DFT results

Crystal & Space group & Functional & Result \\
\hline
PbO-type iron telluride & - & DFT-PBEsol & unit cell volume 81.88 Å³; number of atoms in the cell 4; volume per atom 20.47 Å³ \\
tetragonal WReO$_{6}$ & P4/mmm & DFT-PBE & conventional cell volume (Z = 1) 111.0 Å³ \\
tetragonal Sc$_{4}$AsS$_{4}$ & I4/m & TM & unit cell volume 358.0 Å³; number of atoms in the cell 18 \\
AlRh2S4 & C2/m & r2SCAN+rVV10 & volume of the conventional unit cell 683.3 Å³; number of formula units Z 6 \\
La3NiInS7 & P63 & DFT-r2SCAN & conventional cell volume 565.7 Å³; number of formula units Z 2 \\
ZnTe & R3m & WC & unit cell volume (hexagonal axes) 173.8 Å³; number of formula units Z 3; volume per atom 28.97 Å³ \\
orthorhombic Mn$_{2}$FePb$_{3}$ & Cmmm & DFT-PBEsol & conventional cell volume 230.5 Å³; number of formula units Z 2 \\
Cu2TlAlSe2S2 & P1 & DFT (LDA) & conventional cell volume (Z = 1) 167.7 Å³ \\
ScOI & P21/c & DFT-HSE06 & volume of the unit cell 297.6 Å³; number of atoms in the cell 12 \\
orthorhombic lithium thioantimonate & Pmn2$_{1}$ & r2SCAN+rVV10 & conventional cell volume 344.8 Å³; number of formula units Z 2 \\
rhombohedral PaZrAs$_{2}$ & R-3m & DFT-r2SCAN & unit cell volume (hexagonal axes) 268.2 Å³; number of formula units Z 3 \\
monoclinic barium bismuthate & C2/m & DFT-PBE & conventional cell volume (20 atoms) 341.4 Å³ \\
orthorhombic BaZnPt$_{2}$O$_{6}$ & Amm2 & DFT-r2SCAN & conventional cell volume 256.5 Å³; number of formula units Z 2 \\
hexagonal Zn$_{2}$SeS & P6$_{3}$mc & DFT-PBE & unit cell volume 176.3 Å³; number of formula units Z 2; volume per atom 22.03 Å³ \\
BiSb3Si6S18 & P3 & DFT-r2SCAN & cell volume V 749.1 Å³; number of atoms in the cell 28 \\
monoclinic RaLaBr$_{4}$ & C2/c & r2SCAN+rVV10 & unit cell volume (24 atoms) 835.2 Å³ \\
orthorhombic Nb$_{4}$W$_{3}$Rh & Pmmm & DFT-r2SCAN & volume of the unit cell 133.1 Å³; number of formula units Z 1 \\
Bi2CoTe5 & C2/m & r2SCAN+rVV10 & cell volume 481.4 Å³; number of formula units Z 2 \\
PdTe & P63/mmc & DFT-PBEsol & volume of the conventional unit cell 250.9 Å³; number of formula units Z 6; volume per atom 20.91 Å³ \\
Co3Al2B2 & P2/m & DFT-r2SCAN & unit cell volume 135.4 Å³; number of formula units Z 2; volume per atom 9.670 Å³ \\
rhombohedral CdPbO$_{3}$ & R-3c & DFT-PBEsol & conventional cell volume (hexagonal axes, Z = 6) 429.6 Å³ \\
monoclinic CdAlGeN$_{3}$ & Cc & DFT-r2SCAN & unit cell volume (Z = 4) 290.9 Å³ \\
zincblende SiSn & - & DFT-PBE & unit cell volume 223.8 Å³; number of formula units Z 4 \\
Zr3PtPd2Zn3 & P-62m & DFT-PBEsol & cell volume V 152.5 Å³; number of atoms in the cell 9; volume per atom 16.94 Å³ \\